compound & symmetry & system & theory & result \\
\hline
MnS2 & Fd-3m & - & HSE06 & theoretical smallest direct gap 0.98 eV \\
C$_6$H$_{16}$Al$_2$Cl$_4$N$_2$ & No. 2 & - & rVV10 & conduction-band effective mass 1.23 m₀ \\
Hf$_2$TiN$_3$ & No. 139 & - & r2SCAN & Fermi-level DOS including spin-orbit effects 0.34 per eV per atom; cohesive energy per atom with spin-orbit coupling (SOC) 7.07 eV/atom \\
CuC$_4$P$_3$ & No. 46 & fixed AgC$_4$P$_3$ cell & rev-vdW-DF2 & theoretical bandgap 0.00 eV \\